Calculated properties

tetragonal Zr2Nb2Cu (I4/mmm, tetragonal) was studied in PBEsol, where its (ρλ)_ab equals 7.546 10⁻¹⁶ Ω m², its ρ0λ along c equals 15.88 10⁻¹⁶ Ω m², its Poisson's ratio νH in the Hill approximation equals 0.367, its vL (polycrystal) equals 4.865 km/s, its transverse elastic wave velocity in the polycrystal equals 2.232 km/s and its Debye characteristic temperature from elastic data equals 285.2 K.
Within r2SCAN, cubic Ba4SrBi3O12 (Im-3m, cubic) is found to have a rigidity modulus of 60 GPa and a modulus of elasticity of 152 GPa.
Cu_i in monoclinic CuNb13O33 (C2/m, monoclinic) (in the growth that favours it most) was studied in r²SCAN with HSE06 band edges (remark: further charges may be stable; By its imaginary polar vibration the perfect crystal would distort at 0 K, and these numbers are for the undistorted form), where its formation energy with the Fermi level at midgap equals -0.44 eV.
Within r²SCAN+U, CaCrP2O7 (P-1) (at 600 K) is found to have a median free path ℓ of the phonons that carry heat of 1.6 nm, a median phonon group velocity (heat-carrying modes) of 2.7 km/s and a median lifetime of the phonons responsible for heat conduction of 0.61 ps.
Within r²SCAN with HSE06 band edges, Li_Si in 3C-silicon carbide (remark: further charges may be stable) is found to have a ZPL position for hole capture by a center of charge -1 of 1.42 eV, a lattice reorganization energy λ (h⁺ capture, initial q = -1) of 0.35 eV, an avg. phonon energy (h⁺ capture at q = -1) of 71 meV, a lower bound to the Huang-Rhys S factor for hole capture at a centre in charge state -1 of 4.9, a classical NMP hole-capture barrier (initial charge state -1) of 0.81 eV and a peak emission energy Eem for hole capture at charge -1 (if radiative) of 1.07 eV.
tetragonal Tl3Re2OBr10 (I4/mmm, tetragonal) was studied in r²SCAN+rVV10, where its formation energy from the elements equals -0.74 eV atom⁻¹.
Within HISS+SOC, tetragonal Ba5Bi2O2 (P4/mmm, tetragonal) is found to have a bulk modulus B of 40 GPa.
Within r2SCAN, cubic La6Mg2CO (Fm-3m, cubic) is found to have an imaginary part of the dielectric constant due to interband transitions at 3 eV of 6.9 and an imaginary part of the dielectric constant due to interband transitions at 5 eV of 3.2.
Within r²SCAN+rVV10, C4H10CuIN2 (C2/m) is found to have a geometric thickness of one layer (without vdW radii) of 4.53 Å, a bulk interlayer spacing of 4.80 Å and a closest atomic contact between neighboring layers of 2.24 Å.
rhombohedral GaAl3N3As (R3m, rhombohedral) was studied in PBEsol, where its formation energy from the elements equals -0.71 eV atom⁻¹.
BaAg2Pa2O7 (Immm) was studied in r2SCAN, where its E_hull equals 68 meV per atom, its atomization energy per atom equals 6.18 eV atom⁻¹, its calculated density equals 7.68 g cm⁻³ and its ΔEf with SOC equals -2.829 eV atom⁻¹.
tetragonal CuRhPt4Al6 (I4/mmm, tetragonal) was studied in PET-OMat-S (machine-learned potential), where its min. optical phonon freq. at Γ (imag. as negative) equals 41.69 cm⁻¹.
Within r²SCAN+rVV10, cubic sodium iodide (100)/cubic tetracalcium trialuminate (100) is found to have a W_sep of 0.640 J/m², a shortest nearest-neighbour distance across the interface of 2.25 Å and an interface dipole barrier of 1.24 eV.
Ba7In13 (P-3m1) was studied in r2SCAN, where its average volume per atom equals 32.4 Å^3/atom.
Within r²SCAN+rVV10, amorphous Ta39La33Hf28 oxide (remark: a learned potential made the glass) is found to have an average Z*(Hf) of 4.93 e, an average Z*(La) of 4.32 e, an average Z*(O) of -2.46 e and an average Z*(Ta) of 5.58 e.
Within r2SCAN, Ra2PbThO6 (R-3) is found to have a DOS effective mass md* of the conduction band of 1.1 m_0, a Nc at 300 K of 2.9e+19 cm^-3, an energy difference between the first and second conduction bands of 2.49 eV, a hole eff. mass of 1.0 m_0, a DOS effective mass m*_DOS (holes) of 7.0 m_0 and an effective valence band density of states (300 K) of 4.7e+20 cm^-3.
Within optB88-vdW, tetragonal Pd8TeS (P-4, tetragonal) is found to have a density of states within about 0.2 eV of the Fermi energy of 0.486 states/eV per atom.
rhombohedral Ti3N (R-3c, rhombohedral) was studied in WC, where its density of states within about 0.2 eV of the Fermi energy equals 0.813 states/eV per atom.
Within HSE06, the (100) surface of Au2Ag (Pnma) (5.8 Å film) (remark: doubtful: the k-mesh, or the interpolation on it, may be too coarse) is found to have an E_vac − EF of 4.56 eV.
orthorhombic K8NaLi3Sb4 (Imm2, orthorhombic) was studied in r2SCAN, where its average volume per atom equals 35.1 Å^3/atom.
cubic Ca2TiSiO6 (Fm-3m, cubic) was studied in r2SCAN, where its energy separation ΔE to the next valence band equals 0.00 eV.
Within r2SCAN, monoclinic LaMg9Al3 (C2/m, monoclinic) is found to have a reflectance at 450 nm of 74 %, a reflectance at 550 nm of 77 %, a reflectance at 633 nm of 77 % and a reflectance at 650 nm of 77 %.
monoclinic Sr4SbAsBr2 (P2/m, monoclinic) was studied in r²SCAN+rVV10, where its absolute value of the nuclear quadrupole coupling constant of arsenic equals 35.3 MHz and its max. NQR freq. (As) equals 18.1 MHz.
Within rVV10, triclinic Sn6H16O4P2 (P-1, triclinic) (remark: without LO-TO splitting) is found to have a highest phonon wavenumber at q = 0 (without LO–TO splitting) of 3180 cm⁻¹.
Within r2SCAN, tetragonal RbCO (I4/mmm, tetragonal) is found to have an electric field gradient Vzz at O of 16.3 ×10²¹ V/m², a quadrupole asymmetry parameter for oxygen of 0.00, an absolute value of the nuclear quadrupole coupling constant of oxygen of 10.1 MHz and a max. NQR freq. (O) of 3.03 MHz.
Within PBEsol, monoclinic PbZn3TeSe3 (Pm, monoclinic) is found to have a formation energy from the elements of -0.45 eV atom⁻¹.
orthorhombic TiPdGe (Pnma, orthorhombic) was studied in r²SCAN with spin–orbit coupling (remark: The undoped crystal's own electrons and holes change the coefficient by 10 μV/K or more up to 10²⁰ per cm³ at 300 K, up to 10²¹ at 600 K and up to 10²¹ at 900 K, and the second set's often at heavier doping and lower temperature too. Those values hang on the overlap, and on giving electrons and holes the same relaxation time. HSE06 gives these bands no gap), where its undoped Seebeck coefficient at 300 K equals 21 uV/K, its undoped Seebeck coefficient at 600 K equals 18 uV/K and its undoped Seebeck coefficient at 900 K equals 15 uV/K.
orthorhombic MnAu2Al (Pmmm, orthorhombic) was studied in HSE06, where its theoretical energy gap equals 0.00 eV.
Within r2SCAN, rhombohedral Ca4Zn2In (R-3m, rhombohedral) is found to have a resistivity–mean free path product along the worst axis of 22.0 ×10⁻¹⁶ Ω m².
tetragonal MgHfCo2 (P4/mmm, tetragonal) was studied in r2SCAN, where its DOS at the Fermi level equals 0.26 per eV per atom.
AlInTe2 (P4/mmm) was studied in OFR2, where its average volume per atom equals 26.9 Å^3/atom.
Negative charge carriers (e⁻) in triclinic C10H14B2CdCl4N2O4 (P-1, triclinic) was studied in HSE06 with spin–orbit coupling, where its maximum PF/τ at 300 K equals 3.2 ×10¹⁰ W/(m K² s), its maximum PF/τ at 600 K equals 3.9 ×10¹⁰ W/(m K² s) and its maximum PF/τ at 900 K equals 3.4 ×10¹⁰ W/(m K² s).